## La2 Pd4 Si3 Zn1 [No. 115]
DFT-r2SCAN results
mean atomic volume: 19 Å³/atom

## δ-Y2S3 [No. 11], based on the r2SCAN crystal structure
r²SCAN0 results
calculated lowest direct bandgap: 3.33 eV
measured: band gap 2.58 eV (monoclinic)

## Mo2 Na2 O7 [No. 64]
Slack's formula on r²SCAN's elastic constants results
Slack-model lattice thermal conductivity κL at 300 K: 1.1 W/m·K

## Ag1 Lu1 O8 S2 [No. 11]
DFT-r2SCAN results
me* (DOS): 0.65 m₀
conduction band effective density of states Nc at 300 K: 1.3e+19 per cm³
energy distance from the lowest conduction band to the next: 1.25 eV
hole effective mass: 3.0 m₀
hole DOS mass mdh: 7.2 m₀
effective density of states for holes at T = 300 K: 4.9e+20 per cm³

## Ca1 Cu12 [No. 139]
DFT-r2SCAN results
avg. Bader charge (Ca): 1.40 e
avg. Bader charge (Cu): -0.12 e

## Cu1 Gd1 Ra1 S3 [No. 63]
DFT-r2SCAN results
electric field gradient (EFG) Vzz at radium nuclei: -9.05 ×10²¹ V/m²
electric field gradient asymmetry η at the radium nucleus: 0.77
electric field gradient (EFG) Vzz at gadolinium nuclei: 4.34 ×10²¹ V/m²
electric field gradient asymmetry η at the gadolinium nucleus: 0.29
Gd NQCC (absolute value): 133 MHz
position of the highest-frequency peak in the gadolinium NQR spectrum: 67.5 MHz

## N2 Si1 Zn1 [No. 26], interstitial silver atom (Ag(i))
r²SCAN, against HSE06's band edges results
EC − ED: 0.64 eV
deepest defect transition level, from the nearer of the VBM and CBM: 0.64 eV

## C1 Pt1 Ti3 [No. 63]
DFT-r2SCAN results
electric field gradient (EFG) Vzz at carbon nuclei: 0.36 ×10²¹ V/m²